DFT results

## Gd2O6S (C2/c)
r²SCAN results
separation of the two highest valence bands in the VBM spin channel: 0.00 eV

## BaFeN2 (barium iron nitride) (Cmce)
r²SCAN results
separation of the two highest valence bands in the VBM spin channel: 0.04 eV

## Li2YNpTe4 (lithium yttrium neptunium telluride) (P2/m)
r2SCAN+rVV10 results
separation of the two highest valence bands in the VBM spin channel: 0.09 eV

## Cu3Pb2B4O11 (P2/c)
r²SCAN results
separation of the two highest valence bands in the VBM spin channel: 0.00 eV